DFT results

Q: What does PBEsol give for MgInSnAs in P4mm?
A: The volume of the conventional unit cell is 93.41 Å³ and the number of atoms in the cell is 4.

Q: What does rev-vdW-DF2 give for boron nitride in P-6m2?
A: The unit cell volume (4 atoms) is 35.65 Å³ and the volume per atom is 8.912 Å³.

Task: estimate the HSE06 result for Cs4BiZnInTe3 in Pma2.
Answer: unit-cell volume 927.0 Å³ and number of atoms in the cell 20

Task: estimate the SevenNet-l3i5 (machine-learned potential) result for Ba3SrPt8Ge2Sb6 in Fmm2.
Answer: unit cell volume 1917 Å³ and number of formula units Z 4

Task: estimate the r2SCAN result for Mg3TiVN5 in P21.
Answer: conventional cell volume (20 atoms) 243.2 Å³

Task: estimate the PBEsol result for Ni2CuSn in Ama2.
Answer: unit-cell volume 205.2 Å³ and number of atoms in the cell 16

Task: estimate the r2SCAN result for Na4Cd2CS2 in P4/mmm.
Answer: unit cell volume (9 atoms) 186.1 Å³

Q: What does r²SCAN+SOC give for Y2ScIrGa3SnGe in Pm?
A: The unit cell volume (Z = 1) is 179.3 Å³.

Q: What does r2SCAN give for CaAu7 in Fm-3m?
A: The unit cell volume is 589.1 Å³, the number of formula units Z is 4 and the volume per atom is 18.41 Å³.

Q: What does r²SCAN+U give for CH3CeO7S in P41?
A: The cell volume (Z = 4) is 574.6 Å³ and the volume per atom is 11.05 Å³.

Task: estimate the PBEsol result for Sr4PbS5 in I4/mmm.
Answer: unit cell volume 530.2 Å³ and number of atoms in the cell 20

Q: What does PBEsol give for LaIrGa2 in Cmcm?
A: The cell volume (16 atoms) is 325.7 Å³.

Task: estimate the Stillinger-Weber (force field) result for Cd5ZnSe3Te3 in P3m1.
Answer: cell volume V (Z = 1) 357.9 Å³

Task: estimate the HSE06 result for PbTh7O16 in Fm-3m.
Answer: unit cell volume 1371 Å³ and number of formula units Z 4

Q: What does B3PW91 give for KSbO2 in C2/c?
A: The volume of the conventional unit cell is 318.2 Å³ and the number of atoms in the cell is 16.

Task: estimate the PBEsol result for YCo4Ga in F-43m.
Answer: volume of the unit cell 316.6 Å³ and number of atoms in the cell 24

Task: estimate the r2SCAN result for Sc3RuC4 in Immm.
Answer: unit cell volume (16 atoms) 184.0 Å³

Q: What does r2SCAN give for Pb2WO5 in C2/m?
A: The volume of the conventional unit cell is 556.1 Å³ and the number of atoms in the cell is 32.

Task: estimate the r2SCAN result for Lu3Ga5O12 garnet.
Answer: unit cell volume (160 atoms) 1803 Å³ and volume per atom 11.27 Å³

Q: What does BEEF-vdW give for Au2AgZn in R-3m?
A: The cell volume (hexagonal axes, 12 atoms) is 214.4 Å³.

Task: estimate the r2SCAN result for ScNbGa in P4/nmm.
Answer: unit cell volume 116.2 Å³, number of atoms in the cell 6 and volume per atom 19.36 Å³

Task: estimate the PBEsol result for Sr3Li2AuSn3 in R32.
Answer: unit cell volume (hexagonal axes) 718.6 Å³ and number of formula units Z 3

Q: What does HISS give for Zr3CuAu2Ga3Sn3 in P-1?
A: The unit cell volume is 223.9 Å³ and the number of atoms in the cell is 12.

Task: estimate the PBEsol result for cubic GeTe in Fm-3m.
Answer: unit cell volume (Z = 4) 206.0 Å³ and volume per atom 25.75 Å³

Q: What does PBEsol give for Ba2GeBi2 in C2/m?
A: The cell volume (Z = 4) is 715.4 Å³.

Task: estimate the PET-OMat-S (machine-learned potential) result for FeCo4 in C2/m.
Answer: cell volume V 110.4 Å³ and number of formula units Z 2

Q: What does MACE-MPA-0+D3(BJ) (machine-learned potential) give for NaNO2 in Imm2?
A: The unit cell volume is 106.6 Å³ and the number of atoms in the cell is 8.

Q: What does r2SCAN give for La3Ni6Zn5 in Immm?
A: The unit cell volume is 472.1 Å³ and the number of atoms in the cell is 28.

Task: estimate the r2SCAN result for Zn7Nb2N8 in F-43m.
Answer: unit-cell volume 823.5 Å³, number of atoms in the cell 68 and volume per atom 12.11 Å³

Task: estimate the vdW-DF2 result for Hf3TiRh2 in P4/mmm.
Answer: cell volume 114.9 Å³ and number of atoms in the cell 6

Task: estimate the LDA result for Ti2ZnSn in P4/mmm.
Answer: unit cell volume 65.13 Å³, number of atoms in the cell 4 and volume per atom 16.28 Å³

Q: What does r²SCAN+rVV10 give for Tl2SbSe in P4/mmm?
A: The unit cell volume (4 atoms) is 111.7 Å³.